When HfZr4Al (Amm2) is calculated with PET-OMAD-S (machine-learned potential), the formation energy from the elements is -0.15 eV per atom. We ran r²SCAN shifted to the HSE06 gap on K2Ce(PO4)2 (P21/c) and found that its refractive index extrapolated to infinite wavelength is 1.83, its ε_inf is 3.36, its n(589 nm) is 1.93, its long-wavelength refractive-index anisotropy is 0.057, its Δn(589 nm) is 0.080 and its reciprocal dispersive power is 8.6. When a slab model of the (100) surface of ZrAu2 (approx. thickness 7 Å, Pd instead of the outermost Au) is calculated with BLYP, the WF is 3.30 eV. When the Ti2InN(0001) [P63/mmc]/Li2CeN2(0001) [P-3m1] interface is calculated with r²SCAN+rVV10 (remark: this method failed a lab check: work of separation), the interface separation energy is 0.745 J/m². We ran DFT-r2SCAN on Zn3OF4 (Cc) and found that its V_zz at the O nucleus is -8.38 ×10²¹ V/m², its EFG asymmetry (O) is 0.19, its size of the O NMR quadrupolar coupling C_Q is 5.19 MHz and its highest-frequency O NQR line is 1.55 MHz. We ran DFT-r2SCAN on YCrB4 (Pbam) and found that its avg. Bader charge (Y) is 1.76 e, its avg. Bader charge (Cr) is 0.89 e and its avg. Bader charge (B) is -0.66 e. When BaNiIr2 (R3m) is calculated with DFT-r2SCAN, the Ba 5d PDOS at E_F (states/eV/Ba atom) is 0.081, the Ni 3d PDOS at E_F (states/eV/Ni atom) is 1.28 and the Ir 5d PDOS at E_F (states/eV/Ir atom) is 0.53. We ran DFT-r2SCAN on CaCu6Ga2 (P4/mmm) and found that its volume-normalised absorption cross-section of a small spherical particle in water over 400–700 nm is 26 μm²/μm³ and its volume-normalised absorption cross-section of a small spherical particle in water over 700–1350 nm is 3.1 μm²/μm³. We ran MACE-MPA-0 (machine-learned potential) on YHfAl (P4/nmm) and found that its atomic volume is 24.3 Å^3/atom. We ran DFT-PBEsol on Ag2CdZrO4 (I-4) (remark: without LO-TO splitting) and found that its highest-frequency Γ mode without LO–TO splitting is 681 1/cm. We ran DFT-HSE06 on PaSbO5 (C2/c) and found that its magnetic moment is 0.00 μB per atom. When neutral interstitial H in HPbSeBr (C2/m) (24-atom simulation cell, with respect to the elemental phases) is calculated with rVV10, the energy of formation is 0.90 eV.